Calculated properties

1. CrO(PO4) (space group No. 9): r²SCAN+U bulk modulus B_0 57 GPa
2. W3SiGe5 (space group No. 5): r2SCAN meta-GGA cell volume per atom 14.8 Å³ per atom
3. Ba6NSe2I3 (space group No. 12): r²SCAN+rVV10 N(E_F) with SOC 0.45 per eV per atom
4. Ti4CO2 (010) surface (space group No. 65): r2SCAN meta-GGA specific surface energy 1.62 J/m2
5. Zr3Te2Cl6 (space group P-3m1), no spin: r²SCAN+rVV10 formation energy per atom -1.81 eV/atom
6. rock-salt LaS (space group No. 225): DFT (PBEsol) formation energy per atom -2.24 eV/atom [measured: formation enthalpy = -472.4 kJ/mol (cubic, 298 K)]
7. CaZn2Si2 (space group No. 139): HSE06 hybrid DFT min. optical phonon freq. at Γ (imag. as negative) -58.45 cm⁻¹
8. PtAg (space group No. 70): r2SCAN meta-GGA a-axis length 5.783 Å, lattice parameter b 5.760 Å, unit-cell parameter c 7.753 Å, density 15.58 g/cm^3, avg. NN distance r_NN 2.814 Å, average distance between Pt and its 12 nearest neighbours 2.838 Å
9. C12H14Cl2I4N2Pb (space group No. 14): HSE06 hybrid DFT computed smallest direct gap 2.85 eV, computed band-gap energy (incl. SOC) 2.10 eV, computed direct band gap with SOC 2.10 eV
10. Ba2La2NbAs5 (space group No. 5): r2SCAN meta-GGA density 5.62 g/cm^3, energy relative to the most stable decomposition products 158 meV per atom, cohesive energy 4.53 eV/atom
11. MgAg2SnTe4 (space group No. 82): GLLB-SC computed electronic band gap 0.97 eV
12. SrTiN2 (space group No. 129): r2SCAN meta-GGA root-mean-square displacement of Sr along one axis at 298 K 0.082 Å, root-mean-square displacement of Ti along one axis at 298 K 0.059 Å, root-mean-square displacement of N along one axis at 298 K 0.083 Å
13. Zr3RuCu2 (space group No. 123): r2SCAN meta-GGA unscreened free-carrier plasma energy ħω_p 3.79 eV, lowest of the three principal unscreened plasma energies 2.58 eV, energy of the lowest plasmon mode 13.90 eV, plasmonic quality factor −ε_1/ε_2 at 633 nm 0.14, solar absorptance at zero transmittance 43 %, fraction of daylight transmitted by a 10-nm-thick film 28 %
14. La2Mg4IrPd (space group No. 38), recoil-free γ-ray resonance absorption by iridium-193: r2SCAN meta-GGA isomer shift (IS) at the Ir site relative to Ir metal 1.69 mm/s
15. CsSrCdBr5 (space group C2/c): HSE06 hybrid DFT computed smallest direct gap 4.67 eV, computed band-gap energy (incl. SOC) 4.53 eV, computed direct band gap with SOC 4.53 eV
16. hexagonal YbCu5 (space group P6/mmm): r2SCAN meta-GGA occupation n_5d per Yb atom 2.2, centroid of the occupied Yb 5d PDOS (E_F = 0) -3.54 eV, occupation n_4f per Yb atom 13.7, centroid of the occupied Yb 4f PDOS (E_F = 0) -0.31 eV, occupation n_3d per Cu atom 9.8, centroid of the occupied Cu 3d PDOS (E_F = 0) -3.24 eV
17. CaAgZnGe2 (space group No. 119): r2SCAN meta-GGA formation energy per atom -0.37 eV/atom
18. Sc2RuAg (space group No. 225): r2SCAN meta-GGA unscreened free-carrier plasma energy ħω_p 5.28 eV, energy of the lowest plasmon mode 10.22 eV, plasmonic quality factor −ε_1/ε_2 at 633 nm 0.15, solar absorptance at zero transmittance 41 %, fraction of daylight transmitted by a 10-nm-thick film 32 %, ⟨ε_2^inter⟩ (800–2500 nm) 29
19. Cd5ZnS5Te (space group No. 156): HSE06 hybrid DFT cell volume per atom 26.1 Å³ per atom
20. K2Zr(BO3)2 (space group R-3m), interstitial Zr: r²SCAN with HSE06 band edges (remark: further charges may be stable) (+4/+3) charge transition level above the VBM 1.66 eV, (+4/+3) charge transition level below the CBM 3.63 eV, (+3/+2) charge transition level above the VBM 2.58 eV, (+3/+2) charge transition level below the CBM 2.72 eV, (+2/+1) charge transition level above the VBM 3.44 eV, (+2/+1) charge transition level below the CBM 1.86 eV
21. Sr-åkermanite (Sr2MgSi2O7) (space group No. 113): Boltzmann equation in r²SCAN fraction of the phonon thermal conductivity carried by interband tunneling at 300 K (r2SCAN BTE) 17.08 %, ratio of maximum to minimum directional lattice thermal conductivity at 300 K from the Boltzmann transport equation with the r2SCAN functional 1.41, smallest principal value of the lattice thermal conductivity tensor at 300 K from the Boltzmann transport equation with r²SCAN 2.24 W m-1 K-1, mean relative phonon linewidth at 300 K (r2SCAN) 2.9 %, orientation-averaged phonon thermal conductivity at 300 K from r²SCAN Boltzmann transport calculations 2.86 W m-1 K-1
22. Na6HgF8 (space group Fm-3m): r²SCAN shifted to the HSE06 gap long-wavelength refractive index 1.41, ion-clamped dielectric constant 2.00, real part of the complex refractive index at 589 nm 1.43, V_d 58, direct absorption onset at α = 1 μm⁻¹ 6.12 eV, computed E_onset − E_g 1.11 eV
23. SrP3 (space group No. 12): DFT (PBEsol) cell volume per atom 21.2 Å³ per atom
24. CoPd4Al5 (space group No. 123): r2SCAN meta-GGA logarithmic volume derivative of the magnetic moment 1.71, B 170 GPa
25. ordered Hg0.25Zn0.75Se (space group No. 31), Li dopant on a Zn site, Wyckoff position 4b at (0.25, 0.34, 0.49), most favourable chemical potential limit for the defect: r²SCAN+rVV10 with HSE06 band edges formation energy (E_F = E_g/2) 0.06 eV
26. Mn2Ge (space group No. 189): r2SCAN meta-GGA net magnetic moment μ 2.09 μB per atom
27. tetragonal Heusler Rh2CoSb (001) surface, top layer half a layer of CoSb, then 2 Rh: r2SCAN meta-GGA scalar surface stress ½ Tr f (positive if tensile) 0.6 N/m
28. monoclinic Y2SiO5(10-1)/tetragonal ScVO4(100) heterostructure: r²SCAN+rVV10 with HSE06 band edges hole barrier from Y2SiO5 into ScVO4 0.45 eV, electron barrier from ScVO4 into Y2SiO5 2.87 eV
29. CuNiPtO4 (space group No. 74): r²SCAN+U magnetic moment on the copper atom -0.47 μ_B, magnetic moment on the nickel atom 1.57 μ_B, magnetic moment on the platinum atom -0.04 μ_B
30. Hf2TiPt9 (space group No. 123), neutral N interstitial, 24-atom supercell, referenced to the pure elements: DFT-LDA (remark: doubtful: it includes the strain energy of another functional's geometry) formation energy E_f 1.05 eV
31. Ag2Te2S (space group No. 2), Se dopant on a Te site (next to 3 Ag and 1 Te), sublattice concentration 1/12: r2SCAN meta-GGA a-axis length 4.316 Å, lattice parameter b 7.246 Å, unit-cell parameter c 8.895 Å, average distance from the dopant site to its 4 nearest neighbors 2.709 Å, atomic volume change ΔΩ/Ω_0 -1.279 %
32. Co2Pt2O7 (space group No. 227): HSE06 hybrid DFT maximum magnitude of the atomic-sphere moment μ(Co) 2.41 μ_B, maximum magnitude of the atomic-sphere moment μ(O) 0.40 μ_B, maximum magnitude of the atomic-sphere moment μ(Pt) 0.11 μ_B